Calculated properties

## Ba3PbBr4F4 [P4mm]
r²SCAN+rVV10 results
cell volume: 289.6 Å³
number of atoms in the cell: 12
volume per atom: 24.13 Å³

## Li1 Na1 Nb2 O6 [R3, no. 146]
BLYP results
cell volume (hexagonal axes): 365.2 Å³
number of formula units Z: 3

## Ag2 Ca1 Sr1 [P4/mmm, no. 123]
MS-B86bl results
cell volume: 114.0 Å³
number of atoms in the cell: 4
volume per atom: 28.51 Å³

## Au3 In4 Mg4 Pd1 Zr4 [P4̄3m, no. 215]
PET-OMat-S (machine-learned potential) results
cell volume (Z = 1): 325.9 Å³
volume per atom: 20.37 Å³

## Bi2 Ge1 S5 [P1̄, no. 2]
r²SCAN+rVV10 results
cell volume: 410.9 Å³
number of atoms in the cell: 16

## C1 Hf1 Si1 Zr1 [Pm, no. 6]
DFT (r2SCAN) results
cell volume: 124.1 Å³
number of formula units Z: 2

## ZrPtAl [P63/mmc]
MS0 results
cell volume: 102.1 Å³
number of formula units Z: 2

## HfZrN2 [P4/mmm]
DFT (r2SCAN) results
cell volume: 47.09 Å³
number of formula units Z: 1
volume per atom: 11.77 Å³

## monoclinic strontium monoaluminate
r²SCAN0 results
cell volume: 378.0 Å³
number of formula units Z: 4

## K1 Ni1 O9 P3 [R3, no. 146]
MACE-MPA-0 (machine-learned potential) results
cell volume (hexagonal axes, Z = 3): 636.7 Å³
volume per atom: 15.16 Å³

## La2 Lu1 O6 Y1 [P6̄m2, no. 187]
SevenNet-l3i5+D3(BJ) (machine-learned potential) results
cell volume (10 atoms): 199.6 Å³
volume per atom: 19.96 Å³

## As2 Ba1 Hf1 O8 [P3̄m1, no. 164]
DFT (r2SCAN) results
cell volume: 194.3 Å³
number of formula units Z: 1

## BAlPSb [P3m1]
MACE-MPA-0 (machine-learned potential) results
cell volume (Z = 1): 80.77 Å³

## Ge3 S1 Sn2 Te4 [Cm, no. 8]
DFT-LDA results
cell volume: 529.8 Å³
number of atoms in the cell: 20

## B6 Co12 Ga1 In1 Na1 Ni8 [F4̄3m, no. 216]
DFT (r2SCAN) results
cell volume (116 atoms): 1173 Å³
volume per atom: 10.11 Å³

## WZn7 [I4/mmm]
DFT (PBEsol) results
cell volume (16 atoms): 221.5 Å³
volume per atom: 13.85 Å³

## In [P63/mmc]
MACE-MPA-0 (machine-learned potential) results
cell volume (2 atoms): 54.80 Å³

## Nb1 Ru1 Ta1 [Fmm2, no. 42]
DFT (r2SCAN) results
cell volume: 198.1 Å³
number of atoms in the cell: 12
volume per atom: 16.51 Å³

## Na1 O6 Pt3 [Cmmm, no. 65]
DFT (r2SCAN) results
cell volume: 231.2 Å³
number of formula units Z: 2

## In4 S2 Se1 Te1 [P3m1, no. 156]
PBEsol+D3(BJ) results
cell volume: 216.2 Å³
number of atoms in the cell: 8
volume per atom: 27.03 Å³

## Ni5 O3 S5 [Cm, no. 8]
DFT (r2SCAN) results
cell volume (Z = 2): 342.2 Å³

## Cl1 N2 Sr2 [C2/c, no. 15]
DFT (r2SCAN) results
cell volume (Z = 4): 398.4 Å³
volume per atom: 19.92 Å³

## Mo1 Pt1 Ta2 [Fm3̄m, no. 225]
DFT (r2SCAN) results
cell volume (16 atoms): 265.9 Å³

## Ga3 In1 N4 [P3m1, no. 156]
GFN1-xTB (tight binding) results
cell volume (8 atoms): 111.4 Å³

## TiMnPdAl [F-43m]
DFT (r2SCAN) results
cell volume: 236.3 Å³
number of atoms in the cell: 16
volume per atom: 14.77 Å³

## Ag1 Ba1 Se6 Sn2 [C2/c, no. 15]
r²SCAN+rVV10 results
cell volume: 1171 Å³
number of formula units Z: 4

## Ta3Au2C2 [P-3m1]
DFT (r2SCAN) results
cell volume: 99.12 Å³
number of atoms in the cell: 7

## Ga1 Mg5 [P6̄m2, no. 187]
DFT (r2SCAN) results
cell volume (Z = 1): 129.0 Å³

## vacancy-ordered double perovskite cesium hexabromozirconate [Fm3̄m, no. 225]
PET-OMat-S (machine-learned potential) results
cell volume (Z = 4): 1425 Å³

## Ce3 Mn4 Sn4 [Immm, no. 71]
DFT (r2SCAN) results
cell volume: 528.9 Å³
number of atoms in the cell: 22
volume per atom: 24.04 Å³

## Cd1 Cs1 Li1 Se2 [P2/c, no. 13]
hybrid DFT (HSE06) results
cell volume (10 atoms): 292.5 Å³

## Ti4Cu2AlPt3 [Amm2]
EAM (force field) results
cell volume (20 atoms): 305.0 Å³
volume per atom: 15.25 Å³